crystal; space group; system; functional; remark; result
Ti4BiSb; I4mm; -; DFT (r2SCAN); metallic, and in good metals electrons carry most of the heat; "bulk modulus divided by modulus of rigidity 2.24; P-wave velocity VP 4.49 km s⁻¹; speed of sound (transverse waves) 2.37 km s⁻¹; average acoustic velocity 2.65 km s⁻¹; θ_Debye 292 K; amorphous limit of the lattice thermal conductivity 0.70 W/(m·K)"
SrSc4O6; Cmcm; -; DFT (r2SCAN); -; "minimum plasma energy over polarizations 1.05 eV; ωp,mid/ωp,max (principal values) 0.95; solar absorptance of a flat surface 53 %; light transmittance τv of a layer of thickness 10 nm under daylight illumination 85 %; localized surface plasmon resonance quality factor −ε1/ε2 at 633 nm 0.59; power reflection coefficient at 633 nm 53 %"
RhIrAl4; C2/m; -; DFT (r2SCAN); -; principal EFG component Vzz at the Rh site -5.57 ×10²¹ V/m²
C12H12BN8Tl; P-1; -; r²SCAN+rVV10; -; formation energy from the elements -0.09 eV/atom
RhIrSb6; C2/m; -; hybrid DFT (HSE06); -; computed energy band gap 0.17 eV
SrAlO(BO3); Pccn; n-type conduction; r²SCAN + spin-orbit coupling; -; "S (900 K, doping 1e+18 cm⁻³) -552 μV K⁻¹; S (900 K, doping 1e+19 cm⁻³) -355 μV K⁻¹; S (900 K, doping 1e+20 cm⁻³) -170 μV K⁻¹"
Ti5NbIn4; P4/mmm; -; DFT (r2SCAN); -; "volume scaling exponent of the magnetic moment 3.53; bulk modulus 97.4 GPa"
ZrVGa; I4/mmm; same cell size and shape as ZrVSn; DFT (r2SCAN); without LO-TO splitting; ω_max(Γ) 210 cm⁻¹